| crystal | space group | method | result |
|---|---|---|---|
| spinel cadmium selenochromite | - | PBEsol | cell volume V 1219 Å³; number of formula units Z 8 |
| MgIn | R-3m, rhombohedral | LDA | cell volume V (hexagonal axes) 132.6 Å³; number of atoms in the cell 6 |
| ScAl4N5 | I-4m2, tetragonal | r2SCAN | cell volume V 223.4 Å³; number of atoms in the cell 20 |
| C13H18N4O2S | P-1, triclinic | r²SCAN+rVV10 | cell volume V 718.2 Å³; number of formula units Z 2 |
| NaBaTeF | P4/nmm, tetragonal | PET-MAD-S 1.6+D3(BJ) (machine-learned potential) | cell volume V (Z = 2) 215.5 Å³; volume per atom 26.93 Å³ |
| La2PdCuZn4 | Amm2, orthorhombic | HSE06 | cell volume V 319.4 Å³; number of atoms in the cell 16; volume per atom 19.96 Å³ |
| SnSiO4 | F-43m | PBE | cell volume V (24 atoms) 547.1 Å³; volume per atom 22.80 Å³ |
| Y3Ag4Al4 | Immm, orthorhombic | r2SCAN | cell volume V 455.4 Å³; number of atoms in the cell 22 |
| MgHg3O4 | Pmmm, orthorhombic | r2SCAN | cell volume V 108.6 Å³; number of formula units Z 1; volume per atom 13.57 Å³ |
| Heusler HfCu2Al | Fm-3m | PET-OMat-S (machine-learned potential) | cell volume V 238.2 Å³; number of formula units Z 4 |
| TiCo4Ge3 | I4/mmm, tetragonal | PET-OMat-S (machine-learned potential) | cell volume V (16 atoms) 199.2 Å³ |
| Rb2YPuS4 | P2/m, monoclinic | r²SCAN+rVV10 | cell volume V 221.5 Å³; number of atoms in the cell 8 |